DFT results

Crystal	Symmetry	Case	Theory	Remark	Result
C34H26Co2N8O10	P-1	-	r²SCAN+rVV10	-	average partial charge on cobalt by Bader partitioning 1.34 e; average partial charge on carbon by Bader partitioning 0.45 e; average partial charge on oxygen by Bader partitioning -1.25 e; average partial charge on nitrogen by Bader partitioning -1.35 e; average partial charge on hydrogen by Bader partitioning 0.20 e
GaHfN2	P2/m	-	r2SCAN meta-GGA	-	atomic volume 15 Å^3/atom
Li2InSbBr6	R-3	-	r²SCAN+rVV10	-	ab-plane hole mass 0.46 m_e; effective mass of holes in the c direction 0.43 m_e
CsCdInBr6	P312	-	HSE06 hybrid DFT	-	calculated smallest direct band-gap energy Eg,dir 3.98 eV; calculated band gap in the presence of spin-orbit coupling 3.82 eV; calculated spin-orbit-corrected direct band-gap energy 3.83 eV
Bi2Cu3O8(100) surface	P21/c	outermost layer O, subsurface O and Bi	r2SCAN meta-GGA	-	mean tensile surface stress (τ11 + τ22)/2 0.3 N/m
BaAg2OsBr8	P-1	-	r²SCAN+rVV10	-	electron effective mass me* at 10° to [110] 5.2 m_e; electron effective mass me* at 6° to [1−10] 8.6 m_e; electron effective mass me* at 4° from the (001) normal 31 m_e
TiRh6Ir	Fm-3m	-	r2SCAN meta-GGA	-	electric field gradient (EFG) Vzz at titanium nuclei 0.00 ×10²¹ V/m²; electric field gradient (EFG) Vzz at rhodium nuclei -1.81 ×10²¹ V/m²; asymmetry parameter of the electric field gradient at Rh 0.72; electric field gradient (EFG) Vzz at iridium nuclei 0.00 ×10²¹ V/m²
Be2GeSiN4	Pmn21	-	a search for surface states (r²SCAN)	-	calculated portion of the bandgap spanned by surface states 0.14 eV; calculated intrusion of filled surface bands into the bulk gap 0.00 eV; calculated intrusion of empty surface bands into the bulk gap 0.14 eV
Pr3HoO6(111) surface	Ia-3	-	r2SCAN meta-GGA	-	specific surface energy 0.9 J m-2
Co2PdPt9	P4/mmm	-	r2SCAN meta-GGA	-	average partial charge on cobalt by Bader partitioning 0.79 e; average partial charge on palladium by Bader partitioning 0.16 e; average partial charge on platinum by Bader partitioning -0.19 e
Zn2TeS	Pmc21	-	PET-OMat-S (machine-learned potential)	-	ΔE_mix vs. P63mc ZnS and P63mc ZnTe 42.73 meV/atom
S2I2O11	P21/c	H in an interstitial position	HSE06 hybrid DFT	further charges may be stable	(+/-) defect level above the top of the valence band 3.08 eV; (+/-) defect level below the bottom of the conduction band 1.26 eV